Calculated properties

Calculations on AgGeTeO₆ (C2/c) (at 300 K) with DFT (r2SCAN) yield a median speed (heat carriers along the best direction) of 2.4 km/s and a median lifetime (heat carriers along the best direction) of 17 ps.